DFT results

Formula & Space group & Functional & Formation energy [eV/atom] & lab value \\
\hline
titanium tetrafluoride (TiF$_{4}$) & P-42$_{1}$m & r2SCAN+U+rVV10 & -3.58 & TiF4 (Pnma): formation enthalpy = -1649 kJ/mol (298 K, fluorine bomb calorimetry) \\
CaPb$_{4}$S$_{5}$ & Immm & DFT-HSE06 & -0.91 & - \\